First-principles data

cubic AsF$_{6}$NaRb$_{2}$ [Fm$\bar{3}$m]
functional: PET-MAD-S 1.6 (machine-learned potential)
conventional cell volume (Z = 4): 639.9 Å³
volume per atom: 16.00 Å³